r²SCAN+rVV10 predicts that WMoTe4 (Cm) has a ΔE_hull of 9 meV atom⁻¹, an atomization energy per atom of 4.27 eV per atom, a density of states at the Fermi level of 0.18 per eV per atom, a bare electronic specific heat coefficient γ of 2.58 mJ/(mol K²), a mass density of 8.31 g/cc and a DFT+SOC formation energy of -0.191 eV per atom.

DFT (r2SCAN) gives monoclinic Sr₂PdGa₂ intermetallic (C2/m, No. 12) a ΔE_hull of 44 meV atom⁻¹, an atomization energy per atom of 3.27 eV per atom, a density of states at the Fermi level of 0.60 per eV per atom, a bare electronic specific heat coefficient γ of 7.05 mJ/(mol K²) and a mass density of 5.33 g/cc.

DFT (r2SCAN) predicts that Y2CoGa10 (I4/mmm) has a ΔE_hull of 32 meV atom⁻¹, an atomization energy per atom of 3.58 eV per atom, a density of states at the Fermi level of 0.21 per eV per atom, a bare electronic specific heat coefficient γ of 6.5 mJ/(mol K²) and a mass density of 6.57 g/cc.

DFT (r2SCAN) gives TaZn (P4/mmm) a ΔE_hull of 100 meV atom⁻¹, an atomization energy per atom of 4.76 eV per atom, a density of states at the Fermi level of 0.60 per eV per atom, a bare electronic specific heat coefficient γ of 2.84 mJ/(mol K²), a mass density of 12.81 g/cc and a DFT+SOC formation energy of -0.045 eV per atom.

DFT (r2SCAN) gives monoclinic FeNiP₄ (iron nickel phosphide) (P2/m, No. 10) a ΔE_hull of 15 meV atom⁻¹, an atomization energy per atom of 4.23 eV per atom, a density of states at the Fermi level of 0.14 per eV per atom, a bare electronic specific heat coefficient γ of 1.98 mJ/(mol K²) and a mass density of 4.98 g/cc.

DFT (r2SCAN) gives rhombohedral Sc₂TeSe (R3̄m, No. 166) a ΔE_hull of 58 meV atom⁻¹, an atomization energy per atom of 4.77 eV per atom, a density of states at the Fermi level of 0.56 per eV per atom, a bare electronic specific heat coefficient γ of 5.28 mJ/(mol K²), a mass density of 5.39 g/cc and a DFT+SOC formation energy of -1.547 eV per atom.

DFT (r2SCAN) predicts that hexagonal Mo₅Si₃ (molybdenum silicide) (P6₃/mcm, No. 193) has a ΔE_hull of 101 meV atom⁻¹, an atomization energy per atom of 5.57 eV per atom, a density of states at the Fermi level of 0.83 per eV per atom, a bare electronic specific heat coefficient γ of 15.76 mJ/(mol K²) and a mass density of 8.13 g/cc. In the lab, it shows a density of 8.17 g/cm³ (hexagonal, stabilized by carbon).

DFT (r2SCAN) gives monoclinic Ag₂Cu₃F₁₀ (silver copper fluoride) (C2/m, No. 12) a ΔE_hull of 51 meV atom⁻¹, an atomization energy per atom of 3.33 eV per atom, a density of states at the Fermi level of 0.10 per eV per atom, a bare electronic specific heat coefficient γ of 3.6 mJ/(mol K²) and a mass density of 5.55 g/cc.

DFT (r2SCAN) predicts that Ni15RhZn4 (P4/mmm) has a ΔE_hull of 37 meV atom⁻¹, an atomization energy per atom of 4.14 eV per atom, a density of states at the Fermi level of 0.69 per eV per atom, a bare electronic specific heat coefficient γ of 32.6 mJ/(mol K²) and a mass density of 9.31 g/cc.

DFT (r2SCAN) predicts that Pd7Cu2 (P-31m) has a ΔE_hull of 13 meV atom⁻¹, an atomization energy per atom of 4.10 eV per atom, a density of states at the Fermi level of 1.26 per eV per atom, a bare electronic specific heat coefficient γ of 26.73 mJ/(mol K²) and a mass density of 11.29 g/cc.

DFT (r2SCAN) gives orthorhombic ScMgGaSn intermetallic (Pmmm, No. 47) a ΔE_hull of 72 meV atom⁻¹, an atomization energy per atom of 3.39 eV per atom, a density of states at the Fermi level of 0.40 per eV per atom, a bare electronic specific heat coefficient γ of 3.80 mJ/(mol K²), a mass density of 5.28 g/cc and a DFT+SOC formation energy of -0.434 eV per atom.

DFT (r2SCAN) predicts that tetragonal Fe₂NiIr₅ intermetallic (I4/mmm, No. 139) has a ΔE_hull of 42 meV atom⁻¹, an atomization energy per atom of 6.28 eV per atom, a density of states at the Fermi level of 0.80 per eV per atom, a bare electronic specific heat coefficient γ of 15.04 mJ/(mol K²), a mass density of 17.56 g/cc and a DFT+SOC formation energy of -0.082 eV per atom.